Simulation summary

| crystal | symmetry | system | functional | atomic volume [Å3/atom] |
|---|---|---|---|---|
| Zr5Fe | C2/m | - | r2SCAN meta-GGA | 21 |
| ordered Ba0.5Sr0.5O2 | Cmmm | +0.5% (100) biaxial strain | DFT-LDA | 14 |
| Si3Al5 | Cmmm | - | DFT-LDA | 15 |
| La2Ir3NiAs2P2 | P-4m2 | 1 + 1 superlattice | MACE-MPA-0 (machine-learned potential) | 18 |